formula & space group & method & result \\
\hline
AgLa$_2$Zn & Fm-3m & DFT-r2SCAN & second-order elastic constant C$_{11}$ 65.0 GPa; second-order elastic constant C$_{12}$ 45.4 GPa; second-order elastic constant C$_{44}$ 27.4 GPa \\
Au$_2$InSn & Pmmn & DFT-r2SCAN & second-order elastic constant C$_{11}$ 108 GPa; second-order elastic constant C$_{12}$ 67.8 GPa; second-order elastic constant C$_{13}$ 81.7 GPa; second-order elastic constant C$_{22}$ 150 GPa; second-order elastic constant C$_{23}$ 65.6 GPa; second-order elastic constant C$_{33}$ 105 GPa \\